Computed values

compound  symmetry  system  experiment  theory  remark  result
SnZr2S2Se4  P3m1, No. 156  -  -  LDA  -  V/N 23.1 Å³ per atom
C4H6CuO5  Pmn2_1, No. 31  -  -  r2SCAN+rVV10  -  effective mass of holes in the c direction 9.7 m0; m*_h,a 21 m0; hole mass along the b-axis 30 m0
CoMgP  P4/nmm, No. 129  -  -  r2SCAN  -  mean imaginary part of the interband dielectric function from 800 to 2500 nm 23
Al2Co3Y  P6/mmm, No. 191  -  -  r2SCAN  -  ω_p 3.11 eV; Fermi-surface rms average of v_F 2.99 ×10⁵ m/s; ρλ 17.5 ×10⁻¹⁶ Ω m²; plasma frequency along the direction where it is lowest 1.99 eV; max. plasma freq. 4.60 eV; resistivity × MFP along the best axis 9.36 ×10⁻¹⁶ Ω m²
CdHg4Se3Te2  Imm2  +1.6% biaxial strain in the (001) plane  -  SOGGA  -  lowest optical phonon frequency at Γ (imaginary shown as negative) 17.79 cm-1
MnK2RbH6  Fm-3m, No. 225  -  -  r2SCAN shifted to the HSE06 gap  -  α at 589 nm (direct transitions only) 0.00 per μm; ideal solar cell efficiency for a 0.5 μm thick absorber with direct absorption only 1.0 %
Co6WTa5  Immm, No. 71  with the lattice vectors of Ta5WMo6  -  HSEsol  -  electronic DOS in a window of about ±0.4 eV centered on the Fermi energy 0.370 states/eV per atom; degree of spin polarisation around E_F 39.31 %; highest spin magnetic moment among all atomic sites 2.001 μ_B
BaLaCuS3  Pnma  temperature: 300  -  r2SCAN  -  phonon thermal conductivity κ_ph in the direction where it is highest, from the Boltzmann equation with r2SCAN at 300 K 2.25 W m⁻¹ K⁻¹; direction-averaged phonon thermal conductivity of the isotopically pure crystal at 300 K from the Boltzmann transport equation with r2SCAN 1.92 W m⁻¹ K⁻¹; fractional four-phonon contribution to the inverse lifetime of heat-carrying phonons at 300 K from Boltzmann transport theory at the r2SCAN level 5.7 %; cutoff MFP giving half of the total lattice thermal conductivity at 300 K by the BTE with the r2SCAN meta-GGA 26.5 nm; r2SCAN phonon thermal conductivity in the a direction at 300 K from Boltzmann transport theory 1.78 W m⁻¹ K⁻¹; b-axis κ_l at T = 300 K obtained by solving the BTE with the r²SCAN functional 2.25 W m⁻¹ K⁻¹
ZnCu2Zr  F-43m, No. 216  -  -  r2SCAN  -  ω_p 4.07 eV; Fermi-surface rms average of v_F 5.30 ×10⁵ m/s; ρλ 16.3 ×10⁻¹⁶ Ω m²
beta-selenium dioxide(110) surface  -  O-terminated, with SeO beneath, from the bulk band edges  -  HSE06  -  surface ionization potential (IP) 8.50 eV
Ca5BC4Cl3  Cmcm  -  -  r2SCAN  -  V/N 19.3 Å³ per atom
BiTe2Br4  P-1  -  -  r2SCAN + SOC  -  VB spin splitting 0.00 meV; k-linear spin-splitting coefficient of the valence band 0.00 eV Å; magnitude of the conduction-band spin splitting 0.00 meV; CB spin-splitting coefficient α 0.00 eV Å
MnSb2S4  C2/m, No. 12  -  -  HSE06  -  ion-clamped dielectric constant 7.41; optical index n 2.72; optical birefringence 0.594; below-bandgap Fresnel reflectance 0.214; electronic contribution to the polarizability 28.8 Å³ per formula unit
ordered InSb0.25As0.75  Pm-3m, No. 221  -  -  r2SCAN  -  electronic DOS in a window of about ±0.2 eV centered on the Fermi energy 0.580 states/eV per atom
Pt2Co3Nb2  C2/m, No. 12  -  -  r2SCAN  -  Fermi-level DOS including spin-orbit effects 0.65 per eV per atom; atomisation energy per atom including spin-orbit effects 5.58 eV atom⁻¹
PbCuHo  P6_3mc, No. 186  -  -  r2SCAN  -  ε_1 at 633 nm 13; ε″(633 nm) 36
ordered Si1.5Ge0.5C  Imm2, No. 44  -  -  MS1  -  electronic DOS in a window of about ±0.2 eV centered on the Fermi energy 0.127 states/eV per atom
MnSb4Se7  C2/m  neutral Sb vacancy (7-fold site), 36-atom cell  -  PBEsol+DMFT  not the ground state  maximum long-time d-shell magnetic moment in the paramagnetic phase 4.632 μ_B; largest equal-time local magnetic moment of any d shell 4.675 μ_B
ZrCdLi2F8  I-4, No. 82  -  -  r2SCAN  -  nearest-neighbour bond length d(Li–F) 1.88 angstrom; nearest-neighbour bond length d(Zr–F) 2.08 angstrom; nearest-neighbour bond length d(Cd–F) 2.27 angstrom
WMnO3  R-3, No. 148  -  -  HSE06  -  theoretical smallest direct gap 0.64 eV
SnNiHo  P-62m, No. 189  -  -  r2SCAN  -  elastic modulus c11 184 GPa; elastic modulus c12 58.2 GPa; elastic modulus c13 79.3 GPa; elastic modulus c33 148 GPa; elastic modulus c44 73.6 GPa
Zn5Ni6Y3  Immm, No. 71  -  -  r2SCAN+DMFT at 600 K with a fixed double counting, paramagnetic  -  paramagnetic DMFT band gap 0.0 eV; DMFT mass enhancement 1/Z 1.13; DMFT local moment μ_loc (instantaneous) 0.953 μ_B; DMFT persistent local moment 0.06 μ_B
InPd6Sr12  Im-3, No. 204  -  -  r2SCAN  -  interstitial electron count per f.u. 1.09
amorphous Tm0.9Mg0.1O1.45 on 4H-SiC  -  -  -  r2SCAN  a learned potential made the glass  density of the dielectric 8.542 g/cm3; ε_inf (insulator) 3.659
ordered CdTe0.75Se0.25  R3m, No. 160  at a temperature of 300 K  -  r2SCAN+rVV10  -  a-axis κ_ph within one 100 nm crystallite 2.0 W m⁻¹ K⁻¹; intragrain lattice thermal conductivity along b for a grain size of 100 nm 2.0 W m⁻¹ K⁻¹; phonon thermal conductivity in the c direction inside one 100 nm grain 1.6 W m⁻¹ K⁻¹
Sn3Mg6La2  P-62m, No. 189  -  -  r2SCAN  -  n(La 5d) per atom summed over filled states 2.4; occupied La 5d band center relative to the Fermi level -1.86 eV; n(La 4f) per atom summed over filled states 0.2; occupied La 4f band center relative to the Fermi level -1.26 eV; n(Sn 5s) per atom summed over filled states 1.6; occupied Sn 5s band center relative to the Fermi level -7.67 eV
AuCuF4  I4/mcm, No. 140  -  -  r2SCAN  -  (ρλ)_max (worst transport axis) 171 ×10⁻¹⁶ Ω m²; current spin polarisation P 100 %
Zr4CS5  C2/m, No. 12  -  -  r2SCAN  -  (ρλ)_max (worst transport axis) 54.9 ×10⁻¹⁶ Ω m²
pyrite-type PtSb2  Pa-3  -  a = 6.44 Å (pyrite type)  r2SCAN  -  lattice constant a 6.504 angstrom
SrAuTeF  P4/nmm  -  -  PBEsol  doubtful  unit-cell parameter c 9.331 angstrom
Na3ScCr2Te6  C2/m  -  -  r2SCAN+rVV10 shifted to the HSE06 gap  -  theoretical excess of the optical onset over the energy gap 0.54 eV; lowest photon energy with direct absorption coefficient α_dir ≥ 10 μm⁻¹ 1.48 eV; α at 589 nm (direct transitions only) 16 per μm; ideal solar cell efficiency for a 0.5 μm thick absorber with direct absorption only 18.5 %
VTaO5  P4/n, No. 85  -  -  PBEsol  -  lattice constant a 6.801 angstrom; unit-cell parameter c 3.973 angstrom; D_calc 5.636 g/cm3; average nearest-neighbor distance 1.741 angstrom; minimum interatomic distance 1.706 angstrom